First-principles data

Formula	Symmetry	Theory	Remark	Result
YScCTe	P-3m1, trigonal	vdW-DF	-	cell volume V 169.7 Å³; number of atoms in the cell 8
CdZnGe2O6	R3	MACE-MPA-0 (machine-learned potential)	-	cell volume V (hexagonal axes) 334.2 Å³; number of formula units Z 3
Sr2AuSb	Fm-3m, cubic	DFT-PBEsol	-	cell volume V (Z = 4) 469.4 Å³
BaCd2PAs	P4mm	PET-OMAD-S (machine-learned potential)	-	cell volume V (5 atoms) 145.2 Å³; volume per atom 29.03 Å³
CrIrF6	R-3, rhombohedral	r2SCAN+U	-	cell volume V (hexagonal axes) 283.7 Å³; number of atoms in the cell 24; volume per atom 11.82 Å³
NiSi	Pmmn, orthorhombic	DFT (r2SCAN)	-	cell volume V 45.26 Å³; number of formula units Z 2; volume per atom 11.31 Å³
Mg8Mn3O11	R-3m	r2SCAN+U	-	cell volume V (hexagonal axes, 66 atoms) 644.2 Å³; volume per atom 9.760 Å³
Rb3TlOs2O8	P-3m1, trigonal	DFT (r2SCAN)	-	cell volume V 282.7 Å³; number of atoms in the cell 14; volume per atom 20.19 Å³
Ag3Al2GaSe6	C2, monoclinic	vdW-DF3-opt1	-	cell volume V (Z = 2) 585.7 Å³; volume per atom 24.41 Å³
NaSrMgBiSe	P4/nmm	vdW-DF3-opt2	-	cell volume V (Z = 2) 289.6 Å³; volume per atom 28.96 Å³
Fe7Co4Ga	P4/mmm	DFT (r2SCAN)	-	cell volume V (Z = 1) 140.0 Å³
Hf3SnO8	P2, monoclinic	SOGGA11	-	cell volume V (Z = 1) 148.7 Å³
TiBrCl	P4/nmm, tetragonal	PET-OMat-S (machine-learned potential)	-	cell volume V (Z = 2) 136.6 Å³
RbAgCl2	P4/nmm, tetragonal	DFT (r2SCAN)	-	cell volume V 239.0 Å³; number of atoms in the cell 8
ScPd2Au	P4/mmm, tetragonal	hybrid DFT (HSE06)	-	cell volume V (Z = 1) 65.04 Å³
CdIn4As4Se	R3m	r2SCAN+rVV10	-	cell volume V (hexagonal axes, Z = 3) 846.0 Å³; volume per atom 28.20 Å³
LiNa2SbI6	P4/m	DFT-PBEsol	-	cell volume V (10 atoms) 372.3 Å³
Ti2V2C3	C2/m, monoclinic	GFN1-xTB (tight binding)	-	cell volume V 140.2 Å³; number of atoms in the cell 14; volume per atom 10.02 Å³
BaIr2Cu	Cm, monoclinic	DFT-PBEsol	-	cell volume V (Z = 2) 177.5 Å³
AlSiSbN4	R3, rhombohedral	TM	-	cell volume V (hexagonal axes, 21 atoms) 352.5 Å³
RbAu3Ga2	Pnma, orthorhombic	DFT (r2SCAN)	-	cell volume V 533.0 Å³; number of atoms in the cell 24
Na6SbBi	P-6m2, hexagonal	MACE-MPA-0 (machine-learned potential)	-	cell volume V 243.4 Å³; number of formula units Z 1
Ge4HfSnO8	P2/m	MACE-MPA-0 (machine-learned potential)	doubtful: it relaxed to a cell whose proportions differ from the given one's by over 8%	cell volume V 218.4 Å³; number of formula units Z 1
LiBSiS4	I-4, tetragonal	DFT (LDA)	-	cell volume V 244.6 Å³; number of atoms in the cell 14
TaWO4	Cmmm, orthorhombic	PET-OMAD-S (machine-learned potential)	-	cell volume V (12 atoms) 135.9 Å³
MgSn5Te6	C2/m, monoclinic	PET-OMAD-S (machine-learned potential)	-	cell volume V 724.5 Å³; number of formula units Z 2
CdSc4Sb4Se	R3m, rhombohedral	PET-MAD-S 1.6 (machine-learned potential)	-	cell volume V (hexagonal axes) 1035 Å³; number of formula units Z 3
Hf2TiCN2	P3m1, trigonal	DFT (r2SCAN)	-	cell volume V (6 atoms) 67.15 Å³
Hf2Al	P6_3/mmc, hexagonal	DFT (r2SCAN)	-	cell volume V (Z = 2) 118.4 Å³; volume per atom 19.73 Å³
YSc2InN	P4/mmm, tetragonal	OFR2	-	cell volume V (5 atoms) 94.63 Å³
PtS2	P-3m1, trigonal	PET-OMat-S+D3(BJ) (machine-learned potential)	-	cell volume V (3 atoms) 51.74 Å³
TiGe2O6	C2, monoclinic	SevenNet-l3i5 (machine-learned potential)	-	cell volume V 294.3 Å³; number of atoms in the cell 18